[PBEsol+DMFT] Fe4IrAl5 (P4/mmm), -1.6% biaxial strain in the (001) plane: electronic heat capacity coefficient γ = 42.77 mJ/(mol K²)
[r2SCAN] Sc6CS3 (P21/c, No. 14): energy above hull = 123 meV/atom, cohesive energy = 5.44 eV/atom, states at Fermi level = 0.69 per eV per atom, unenhanced Sommerfeld coefficient = 16.2 mJ/(mol K²), density = 3.54 g/cm³
[PBEsol+DMFT] Cr2CSn (P63/mmc, No. 194), in the V2CSn lattice: electronic heat capacity coefficient γ = 26.800 mJ/(mol K²)
[r2SCAN] Ta2Ni3Al (P63/mmc, No. 194): energy above hull = 37 meV/atom, cohesive energy = 5.96 eV/atom, states at Fermi level = 0.97 per eV per atom, unenhanced Sommerfeld coefficient = 13.74 mJ/(mol K²), density = 11.82 g/cm³, formation energy with spin-orbit coupling = -0.387 eV/atom
[a learned potential, harmonic, on a structure that the potential relaxed and DFT didn't] Gd2TiGeO7 (Imma, No. 74): ratio of the lowest phonon gap's upper edge to its lower (1 if there is no gap) by a learned potential = 1, zero-point energy by a learned potential = 67.2 meV per atom, vibrational entropy at 298 K by a learned potential = 211 J/(mol K)
[r2SCAN] PdAgZn4 (F-43m, No. 216): energy above hull = 82 meV/atom, cohesive energy = 2.33 eV/atom, states at Fermi level = 0.30 per eV per atom, unenhanced Sommerfeld coefficient = 4.26 mJ/(mol K²), density = 9.15 g/cm³
[r2SCAN] Y2Ir2In (C2/c, No. 15): energy above hull = 0.0 meV/atom, cohesive energy = 5.83 eV/atom, states at Fermi level = 0.72 per eV per atom, unenhanced Sommerfeld coefficient = 8.50 mJ/(mol K²), density = 10.36 g/cm³, formation energy with spin-orbit coupling = -0.842 eV/atom
[r2SCAN+rVV10] Sr2Pd3PtBi4 (P-4m2, No. 115): energy above hull = 22 meV/atom, cohesive energy = 3.97 eV/atom, states at Fermi level = 0.45 per eV per atom, unenhanced Sommerfeld coefficient = 10.6 mJ/(mol K²), density = 10.05 g/cm³, formation energy with spin-orbit coupling = -0.561 eV/atom
[r2SCAN] CuNi2O4 (Fd-3m, No. 227): energy above hull = 0.0 meV/atom, cohesive energy = 4.51 eV/atom, states at Fermi level = 0.62 per eV per atom, unenhanced Sommerfeld coefficient = 10.22 mJ/(mol K²), density = 6.09 g/cm³
[r2SCAN] TiPt2Al2 (Pmmn): energy above hull = 52 meV/atom, cohesive energy = 5.63 eV/atom, states at Fermi level = 0.46 per eV per atom, unenhanced Sommerfeld coefficient = 5.45 mJ/(mol K²), density = 9.83 g/cm³, formation energy with spin-orbit coupling = -0.980 eV/atom
[r2SCAN] ordered Sr0.875Ca0.125 (P-6m2, No. 187): energy above hull = 0.0 meV/atom, cohesive energy = 1.86 eV/atom, states at Fermi level = 0.48 per eV per atom, unenhanced Sommerfeld coefficient = 1.14 mJ/(mol K²), density = 2.48 g/cm³
[PBEsol+DMFT] Zn2Ni12CuAg (Cmmm, No. 65), under biaxial strain of -2.25% in the (001) plane, other dimensions fixed: electronic heat capacity coefficient γ = 157.78 mJ/(mol K²)
[r2SCAN] Sc3CoCu2 (P4/mmm): energy above hull = 0.0 meV/atom, cohesive energy = 4.39 eV/atom, states at Fermi level = 0.61 per eV per atom, unenhanced Sommerfeld coefficient = 8.64 mJ/(mol K²), density = 5.38 g/cm³
[PBEsol+DMFT] LaMnIrP2 (F222, No. 22): electronic heat capacity coefficient γ = 8.925 mJ/(mol K²)
[r2SCAN, harmonic] Cu3BSe4 (I-42m, No. 121): ratio of the lowest phonon gap's upper edge to its lower (1 if there is no gap) by r2SCAN = 2.14, zero-point energy by r2SCAN = 37.8 meV per atom, vibrational entropy at 298 K by r2SCAN = 254.4 J/(mol K)
[PBEsol+DMFT] NbVW (Imma, No. 74): electronic heat capacity coefficient γ = 3.918 mJ/(mol K²)